Simulation summary

[r2SCAN+U] monoclinic Mn3OF5 [C2/m]: elastic modulus c11 = 187 GPa, elastic modulus c12 = 62.9 GPa, elastic modulus c13 = 112 GPa, elastic modulus c22 = 171 GPa, elastic modulus c23 = 57.3 GPa, elastic modulus c33 = 194 GPa
[r²SCAN] NaLi2BO3 [P21/c]: elastic modulus c46 = -12.3 GPa
[r²SCAN] orthorhombic Al2SiO5 [Pnnm]: elastic modulus c44 = 97.5 GPa, elastic modulus c55 = 83.8 GPa, elastic modulus c66 = 118 GPa
[r²SCAN] tetragonal Sr2SmCu2NbO8 [I4/mcm]: elastic modulus c11 = 306 GPa, elastic modulus c12 = 105 GPa, elastic modulus c13 = 76.8 GPa, elastic modulus c33 = 207 GPa, elastic modulus c44 = 59.9 GPa, elastic modulus c66 = 106 GPa
[r2SCAN+rVV10] monoclinic ordered Zr0.5Ti0.5Se2 [P2/m]: elastic modulus c11 = 122 GPa, elastic modulus c12 = 26.7 GPa, elastic modulus c13 = 10.4 GPa, elastic modulus c22 = 122 GPa, elastic modulus c23 = 10.4 GPa, elastic modulus c33 = 39.8 GPa
[r²SCAN] orthorhombic Ta2NbPt3 [Pmma]: elastic modulus c11 = 474 GPa, elastic modulus c12 = 133 GPa, elastic modulus c13 = 170 GPa, elastic modulus c22 = 490 GPa, elastic modulus c23 = 151 GPa, elastic modulus c33 = 467 GPa
[r²SCAN] ScZnGa [Imm2]: elastic modulus c44 = 71.2 GPa, elastic modulus c55 = 77.8 GPa, elastic modulus c66 = 73.3 GPa
[r²SCAN] orthorhombic SrCa6Sn3N2 [Cmmm]: elastic modulus c11 = 102 GPa, elastic modulus c12 = 24.9 GPa, elastic modulus c13 = 28.9 GPa, elastic modulus c22 = 86.8 GPa, elastic modulus c23 = 25.1 GPa, elastic modulus c33 = 103 GPa
[r2SCAN+U] triclinic Rb2Co(H2P2O7)2·2H2O [P-1]: elastic modulus c45 = 0.9 GPa, elastic modulus c46 = 1.1 GPa, elastic modulus c56 = 1.3 GPa
[r2SCAN+rVV10] triclinic C11H11BrN2O2S [P-1]: elastic modulus c44 = 6.4 GPa, elastic modulus c55 = 4.6 GPa, elastic modulus c66 = 10.8 GPa, elastic modulus c14 = -0.8 GPa, elastic modulus c15 = 0.3 GPa, elastic modulus c16 = -7.6 GPa
[r²SCAN] triclinic CsH3P2O6 [P-1]: elastic modulus c24 = -1.8 GPa, elastic modulus c25 = -0.2 GPa, elastic modulus c26 = -1.2 GPa, elastic modulus c34 = 0.6 GPa, elastic modulus c35 = -2.0 GPa, elastic modulus c36 = 0.2 GPa
[r²SCAN] monoclinic SRO [C2/m]: elastic modulus c11 = 195 GPa, elastic modulus c12 = 64.9 GPa, elastic modulus c13 = 103 GPa, elastic modulus c22 = 318 GPa, elastic modulus c23 = 62.1 GPa, elastic modulus c33 = 225 GPa
[r2SCAN+rVV10] monoclinic RbMgScTe3 [P2_1/m]: elastic modulus c44 = 16.7 GPa, elastic modulus c55 = 13.5 GPa, elastic modulus c66 = 19.8 GPa, elastic modulus c15 = -0.3 GPa, elastic modulus c25 = 1.5 GPa, elastic modulus c35 = 7.3 GPa
[r2SCAN+rVV10] triclinic C15H16O4S [P-1]: elastic modulus c45 = -3.6 GPa, elastic modulus c46 = -0.7 GPa, elastic modulus c56 = -0.1 GPa
[r²SCAN] monoclinic Ca2MgRhO6 [P2_1/c]: elastic modulus c11 = 231 GPa, elastic modulus c12 = 109 GPa, elastic modulus c13 = 92.2 GPa, elastic modulus c22 = 232 GPa, elastic modulus c23 = 89.8 GPa, elastic modulus c33 = 259 GPa
[r²SCAN] monoclinic MgTiSiO5 [Cc]: elastic modulus c11 = 171 GPa, elastic modulus c12 = 85.5 GPa, elastic modulus c13 = 66.4 GPa, elastic modulus c22 = 305 GPa, elastic modulus c23 = 92.0 GPa, elastic modulus c33 = 149 GPa